{"formula": "TeSe5", "sg": "C2", "xc": "r2SCAN+rVV10", "rms displacement at 298 K (Te, b) [Å]": 0.132, "rms displacement at 298 K (Te, c) [Å]": 0.105, "rms displacement at 298 K (Se, b) [Å]": 0.143, "rms displacement at 298 K (Se, c) [Å]": 0.108}
{"formula": "monoclinic Ba2Y3Sn4 intermetallic", "sg": "P21/c", "xc": "DFT-r2SCAN", "volume [Å³/atom]": 32.7}
{"formula": "monoclinic AuCoIn6NiPd", "sg": "Pm", "xc": "DFT-r2SCAN", "computed band gap [eV]": 0.00}
{"formula": "orthorhombic ZrRhPdAu intermetallic", "sg": "Pmmm", "xc": "DFT-r2SCAN", "plasma frequency [eV]": 2.63, "rms Fermi velocity [×10⁵ m/s]": 5.67, "resistivity times mean free path [×10⁻¹⁶ Ω m²]": 46.8, "lowest plasma frequency [eV]": 2.53, "highest plasma frequency [eV]": 2.82, "resistivity times mean free path along best axis [×10⁻¹⁶ Ω m²]": 43.3}
{"formula": "monoclinic C12H11ClN4O2Pd", "sg": "C2/m", "xc": "r2SCAN+rVV10", "mean electron mass [m_e]": 4.10}
{"formula": "orthorhombic chromic oxide", "sg": "Immm", "case": "uud spin arrangement", "xc": "DFT-PBEsol", "largest spin moment on one atom [μB]": 2.301, "energy relative to the parallel start [meV per Cr atom]": -60.23, "measured": "Cr2O3 (R-3c): ordered moment = 2.76 μB (for Cr, extrapolated to 0 K)"}
{"formula": "tetragonal V5W4Ru intermetallic", "sg": "P4/mmm", "xc": "DFT-r2SCAN", "absorption of a small sphere in water (400 to 700 nm) [μm²/μm³]": 10, "absorption of a small sphere in water (700 to 1350 nm) [μm²/μm³]": 3.8}
{"formula": "orthorhombic Sr3CuZn2 intermetallic", "sg": "Pnma", "xc": "DFT-r2SCAN", "volume [Å³/atom]": 30.8}
{"formula": "Mg8RhZn2", "sg": "C2/m", "xc": "DFT-r2SCAN", "resistivity times mean free path along worst axis [×10⁻¹⁶ Ω m²]": 16.1}
{"formula": "orthorhombic TmPtGa intermetallic", "sg": "Pnma", "xc": "DFT-r2SCAN", "field gradient Vzz (Ga) [×10²¹ V/m²]": 8.59, "field gradient's asymmetry (Ga)": 0.16, "quadrupole coupling size (Ga) [MHz]": 35.5, "highest NQR line (Ga) [MHz]": 17.8}
{"formula": "hexagonal Cs3Al2F9 (cesium aluminum fluoride)", "sg": "P63/mmc", "xc": "DFT-r2SCAN", "electron Frohlich coupling": 5.04, "electron polaron binding [meV]": 162, "electron polaron mass [m_e]": 1.9, "mean longitudinal polar phonon [meV]": 30}
{"formula": "rhombohedral Ba3Sc4O9 (barium scandium oxide)", "sg": "R-3", "xc": "a fit to the RPA's screening (on r2SCAN's bands)", "inverse range of the screening [Å⁻¹]": 1.41}
{"formula": "AgVS2", "sg": "P63/mmc", "xc": "DFT-HSE06", "sizes of the largest moments within atomic spheres (V) [μB]": 1.27}
{"formula": "tetragonal SrNb2Ir2 intermetallic", "sg": "I4/mmm", "xc": "DFT-r2SCAN", "reflectance (450 nm) [%]": 48, "reflectance (550 nm) [%]": 43, "reflectance (633 nm) [%]": 43, "reflectance (650 nm) [%]": 43}
{"formula": "rock-salt ZrN", "sg": "Fm-3m", "case": "neutral Zr vacancy, 32-atom cell, N-rich", "xc": "DFT-r2SCAN", "remark": "doubtful", "defect formation energy [eV]": -0.99}
{"formula": "hexagonal Na5Pu3O12 (sodium plutonium oxide)", "sg": "P-62m", "xc": "r2SCAN+U", "site moments (Pu) [μB]": 1.65}
{"formula": "rhombohedral ClLi7N2", "sg": "R-3m", "xc": "r2SCAN shifted to the HSE06 gap", "refractive index at 589 nm (across c)": 2.14, "refractive index at 589 nm (along c)": 2.16}
{"formula": "Hf2Au/F-terminated diamond(100) contact", "xc": "DFT-r2SCAN", "interface energy [J/m²]": -3.06}
{"formula": "rhombohedral Cs3Sc3TiS8 (cesium scandium titanium sulfide)", "sg": "R-3m", "xc": "DFT-r2SCAN", "r2SCAN gap without the coupling [eV]": 1.24}
{"formula": "orthorhombic SrPt5Si3 (strontium platinum silicide)", "sg": "Cmcm", "xc": "DFT-r2SCAN", "mean Bader charge (Sr) [e]": 1.48, "mean Bader charge (Pt) [e]": -1.02, "mean Bader charge (Si) [e]": 1.20}
{"formula": "PtCoO2(01-12) (R-3m)/SrTiO3(110) (Pm-3m)", "xc": "r2SCAN+rVV10", "shortest distance across [Å]": 1.86, "interface dipole [eV]": 1.05}
{"formula": "Nb6As5P", "sg": "P-62m", "xc": "DFT-r2SCAN", "density of states within about 0.4 eV of the Fermi level [states/eV per atom]": 0.279}
{"formula": "orthorhombic SrPt5As2 (strontium platinum arsenide)", "sg": "Immm", "xc": "DFT-r2SCAN", "states at the Fermi level per eV per atom of its element (Sr 4d)": 0.26, "states at the Fermi level per eV per atom of its element (Pt 5d)": 0.66, "states at the Fermi level per eV per atom of its element (As 4s)": 0.051, "states at the Fermi level per eV per atom of its element (As 4p)": 0.55}
{"formula": "triclinic C15H10Cl2N4O2", "sg": "P-1", "xc": "r2SCAN+rVV10", "energy above hull [meV/atom]": 355, "cohesive energy [eV/atom]": 5.12, "density [g/cm³]": 1.62}